Simulation summary

AlGa<sub>3</sub>Ba<sub>2</sub> (Fmmm) by r²SCAN -> bulk elastic modulus 41 GPa
AlIn3Sn2S2 (C2) by MACE-MPA-0 (machine-learned potential) -> bulk elastic modulus 46 GPa
GaPd<sub>6</sub>Ni (Cmmm) by r²SCAN -> bulk elastic modulus 169 GPa
cobalt(II) telluride (CoTe) (P4/nmm) by r²SCAN+rVV10 -> bulk elastic modulus 31 GPa
ZrSc<sub>3</sub> (P4/mmm) by PET-OMat-S (machine-learned potential) -> bulk elastic modulus 57 GPa
W<sub>2</sub>HCl<sub>5</sub> (Cm) by r²SCAN+U+rVV10 -> bulk elastic modulus 21 GPa
ZnPrCsTe<sub>3</sub> (Cmcm) by r²SCAN+rVV10 -> bulk elastic modulus 21 GPa
Ru2MoGa (P4/mmm) by r²SCAN -> bulk elastic modulus 265 GPa
Mn<sub>2</sub>ZnMgO<sub>6</sub> (R3) by r²SCAN+U -> bulk elastic modulus 185 GPa
Ga<sub>2</sub>Mn<sub>3</sub>CrC<sub>2</sub> (P3m1) by r²SCAN -> bulk elastic modulus 141 GPa
LaIBr<sub>2</sub> (Cmc2<sub>1</sub>) by SevenNet-l3i5+D3(BJ) (machine-learned potential) -> bulk elastic modulus 22 GPa
Mn<sub>2</sub>NiHgO<sub>6</sub> (C2/m) by r²SCAN+U -> bulk elastic modulus 75 GPa